Computed values

DFT-r2SCAN run on hexagonal SnDyLi in P6₃mc, (10-11) face, Sn-terminated, with Sn and Li₂Dy₃ beneath finished: work function φ = 3.66 eV
SCAN run on orthorhombic AlGa₂B₂N₅ in Imm2 (remark: doubtful) finished: harmonic mean of the directional hole effective masses = 0.790 m_0
DFT-r2SCAN run on tetragonal Ir₄MgSr₂Ge₃ in P-4m2 finished: position of the reflectivity dip = 510 nm, reflectance at the dip = 49 %
r²SCAN with HSE06 band edges run on orthorhombic BiAg₂SbSe₄ in Imma, Co dopant on a Sb site (Co(Sb)) (remark: further charges may be stable) finished: no. of unpaired electrons for defect charge -1 = 3
r²SCAN+U+rVV10 run on NiSO4 in P21/m finished: Weiss temperature = -9.7 K [observed: NiSO4 (Cmcm): Curie-Weiss temperature -79 K (Curie-Weiss fit to paramagnetic susceptibility)]
DFT-r2SCAN run on tetragonal GaInSr₆ in I4/mmm finished: ρλ product along the least favorable axis = 26.4 ×10⁻¹⁶ Ω m², current spin polarisation P = 7 %
DFT-HSE06 run on hexagonal Zn₄Co₂Y₃ in P-6 finished: V/N = 18.5 Å³ per atom
r²SCAN with the coupling to phonons run on rhombohedral Cu₂RhBa in R3m finished: r2SCAN Sommerfeld coefficient = 5.06 mJ/(mol K²)